Calculated properties

HfZrO4 [P21] by r2SCAN => average linear thermal expansion coefficient at 300 K 6.8 ppm/°C, mean coefficient of linear thermal expansion from 300 to 1000 K 8.1 ppm/°C, coefficient of thermal expansion at 300 K in the full quasiharmonic approximation 7.1 ppm/°C, mode-averaged Grüneisen parameter ⟨γ⟩ at T = 300 K 1.53, isochoric temperature derivative of pressure at 300 K 4.2 MPa/K, ZPE-induced relative change in equilibrium volume 0.64 % of volume